DFT results

a model fitted to full electron-phonon transport (PBEsol, on bands fitted to HSE06's) run on WMoS4 (space group Pmma, #51), carriers: holes finished: maximum p-type power factor (direction-averaged, from a model fitted to full matrix elements) = 0.7 μW/(cm K²)